formula  space group  functional  result
K₃AlSe₃  No. 14  r²SCAN  conventional cell volume 873.0 Å³; number of atoms in the cell 28
Ti₂TaAlIr₄Pt₈  No. 42  GGA-PBEsol  conventional cell volume (64 atoms) 935.5 Å³
SrZrP₂  No. 166  r²SCAN  conventional cell volume (hexagonal axes, 12 atoms) 277.4 Å³
CsBiMoO₅  No. 13  r²SCAN  conventional cell volume (Z = 4) 663.4 Å³; volume per atom 20.73 Å³
ordered Ga₀.₇₅Al₀.₂₅As₀.₇₅Sb₀.₂₅  No. 8  PET-MAD-S 1.6 (machine-learned potential)  conventional cell volume 389.1 Å³; number of atoms in the cell 16; volume per atom 24.32 Å³
Ru₅NiAl₆  No. 65  PET-OMat-S (machine-learned potential)  conventional cell volume 319.7 Å³; number of formula units Z 2; volume per atom 13.32 Å³
ZrTe  P-6m2  GGA-PBEsol  conventional cell volume (2 atoms) 46.59 Å³; volume per atom 23.30 Å³
Na₃Mn₂AsO₆  No. 12  HSE06  conventional cell volume 265.8 Å³; number of atoms in the cell 24; volume per atom 11.07 Å³
delafossite AgAlO2  R-3m  MACE-MPA-0 (machine-learned potential)  conventional cell volume (hexagonal axes, Z = 3) 138.2 Å³
Ba₂Mg₂P₃  No. 12  r2SCAN+rVV10  conventional cell volume 738.6 Å³; number of atoms in the cell 28
beta-lithium phosphate  -  r²SCAN  conventional cell volume (16 atoms) 153.3 Å³
Ta₂NbWC₂  No. 156  GGA-PBEsol  conventional cell volume 79.85 Å³; number of formula units Z 1